Computed values

Formula & Space group & System & Theory & Remark & Result \\
\hline
Cs2KSb & P63/mmc & temperature: 300, bands: hse06, carriers: holes, doping: 19 & perturbation theory (r2SCAN) & - & electronic permittivity, as AMSET was given it 6.1 \\
SiN glass (atomic ratio Si:N = 42.9:57.1) & - & phosphorus atom occupying a nitrogen site (P$_{N}$), site-averaged & r²SCAN & the same calculation in HSE06 failed its lab check in oxides; a learned potential made the glass & transition level above valence band (+1/0) 0.53 eV; transition level above valence band (0/-1) 2.49 eV \\
Pd$_2$Ca$_2$Sr(100) surface & No. 127 & thickness t = 11.8 Å & PBEsol & - & surface energy 0.73 J/m² \\
PrCe$_2$Tl$_3$S$_6$ & No. 12 & - & r2SCAN+rVV10 & - & formation energy -1.67 eV per atom \\
sapphire (Al$_2$O$_3$) & - & oxygen vacancy adjacent to a chlorine atom occupying an oxygen lattice site (V$_{O}$–Cl$_{O}$) & HSE06 & the host may rearrange around Cl_O–v_O(-1); the host may rearrange around Cl_O–v_O(-2); a lower state of Cl_O–v_O(-2) may be missing & transition level above valence band (-1/-2) 7.96 eV; transition level below conduction band (-1/-2) 0.15 eV \\
CuPdV & No. 129 & - & r2SCAN+SOC & - & spin magnetisation 0.15 T \\
Ge$_4$TeSe$_3$ & No. 160 & neutral germanium vacancy (V$_{Ge}$), 3a site (0, 0, 0), Ge-rich conditions & r2SCAN+rVV10 & - & unrelaxed formation energy 0.20 eV; change of net moment 0.0 μB \\
novgorodovaite (Ca$_2$(C$_2$O$_4$)Cl$_2$·2H$_2$O) & - & T = 300 K & r²SCAN & - & lattice thermal conductivity within one 100 nm grain (a) 3.8 W/(m K); lattice thermal conductivity within one 100 nm grain (b) 2.4 W/(m K); lattice thermal conductivity within one 100 nm grain (c) 2.6 W/(m K) \\
PbK$_2$Cl$_4$F$_2$ & No. 12 & - & HSE06 & - & computed least direct gap 3.00 eV; computed band gap with spin-orbit coupling 3.02 eV; computed least direct gap with spin-orbit coupling 3.02 eV \\
MnLaGe$_3$ & No. 65 & - & r²SCAN & - & formation energy -0.45 eV per atom \\
CrBaF$_6$ & No. 166 & - & HSE06 & - & computed least direct gap 3.10 eV; density 4.44 g/cm³; energy above competing phases -66 meV/atom \\
monoclinic LaS$_2$ & - & electrons & HSE06+SOC & - & Seebeck coefficient at 300 K (doping 1e+18 per cm³) -377 μV/K; Seebeck coefficient at 300 K (doping 1e+19 per cm³) -189 μV/K; Seebeck coefficient at 300 K (doping 1e+20 per cm³) -55 μV/K \\
LaIrSiN & P4/nmm & (100) surface, ending in LaIrSiN over LaIrSiN & r²SCAN & - & surface energy 1.77 J/m² \\
tetragonal BaTiO$_3$(100) on a cubic CdS(110) substrate & - & - & r2SCAN+rVV10 with HSE06 band edges & - & valence offset (film less substrate) -1.43 eV; conduction offset (film less substrate) -0.26 eV \\
WTe$_3$O$_{12}$ & No. 2 & - & r2SCAN+rVV10 & - & computed band gap 2.56 eV \\
δ-NbN(100)/As$_2$Te$_3$(001) & - & - & r2SCAN+rVV10 with HSE06 band edges & this method failed a lab check: a barrier's change between two metals on one substrate & electron barrier 0.24 eV; hole barrier 0.42 eV \\
HfP2 & P6/mmm & - & rev-vdW-DF2 & - & density of states within about 0.2 eV of the Fermi level 0.642 states/eV per atom; mean Fermi velocity 7.267 10⁵ m/s \\
Ni$_2$CaGeAs & No. 107 & - & r²SCAN & - & shear modulus 46.3 GPa; Young's modulus 120 GPa; Poisson ratio 0.30; density 6.22 g/cm³; hydrostatic bulk modulus 98.1 GPa; universal anisotropy index 0.47 \\
TaCa$_3$N$_3$ & No. 63 & - & r²SCAN & - & net magnetic moment 0.00 μB per atom \\
CrSeS & No. 187 & - & r²SCAN & - & Curie Weiss temperature -1020 K \\
MnFrSb & No. 129 & phosphorus atom occupying an antimony lattice site (P$_{Sb}$), substituted fraction x = 1/8 & r2SCAN+rVV10 & - & substitution energy -0.26 eV \\
PtSrSi$_2$ & No. 63 & - & r²SCAN & - & states at the Fermi level per eV per atom of its element (Sr 4d) 0.38; states at the Fermi level per eV per atom of its element (Pt 5d) 0.25; states at the Fermi level per eV per atom of its element (Si 3p) 0.35 \\
CuZr$_4$Hf & No. 123 & - & r²SCAN & - & quadrupole coupling size (Cu) 15.3 MHz; highest NQR line (Cu) 7.64 MHz \\
fluorite-type CoSi$_2$ & No. 225 & germanium atom occupying a cobalt lattice site (Ge$_{Co}$), substituted fraction x = 1/8 & HSE06 & - & density of states within about 0.4 eV of the Fermi level 0.157 states/eV per atom \\
Al$_9$Pd$_3$Sr$_2$ & No. 15 & - & r²SCAN & - & states at the Fermi level per eV per atom of its element (Sr 4d) 0.33; states at the Fermi level per eV per atom of its element (Pd 4d) 0.071; states at the Fermi level per eV per atom of its element (Al 3p) 0.14 \\
MoVP$_2$ & No. 26 & - & r²SCAN & - & formation energy -0.76 eV per atom \\
B1 NpAs & - & - & r²SCAN & - & magnetisation 0.87 T \\
CoPaON & P4/mmm & - & r²SCAN & - & resistivity times mean free path along worst axis 24.3 ×10⁻¹⁶ Ω m² \\
BeSiN$_2$(010) deposited on BeSe(110) & - & - & r2SCAN+rVV10 & - & work of separation 0.99 J/m²; shortest distance across 1.62 Å; interface dipole -0.30 eV \\
filled skutterudite Fe$_4$LaP$_{12}$(211) surface & - & top layer P, then Fe (out of Fe$_2$P$_2$), P, P and P and, on the other side, top layer P, then FeP$_2$ (out of Fe$_2$P$_2$) and P & r²SCAN & - & mean surface energy 1.83 J/m²; mean tensile surface stress averaged over directions 0.1 N/m \\
chalcopyrite SnCdAs$_2$ & No. 122 & carbon atom occupying an arsenic lattice site (C$_{As}$), growth conditions giving the lowest defect formation energy & r2SCAN+rVV10 with HSE06 band edges & - & formation energy with Fermi level in mid gap 2.89 eV \\
AcCl$_3$ & No. 176 & strontium atom occupying an actinium lattice site (Sr$_{Ac}$), growth conditions giving the lowest defect formation energy & r2SCAN+rVV10 with HSE06 band edges & further charges may be stable & formation energy with Fermi level in mid gap -0.27 eV \\